r²SCAN gives Cs2RbBiF6 (R3) a net magnetization of 0.0 μ_B/atom.
PBE gives LaRhBi (F-43m, cubic) a net magnetization of 0.0 μ_B/atom.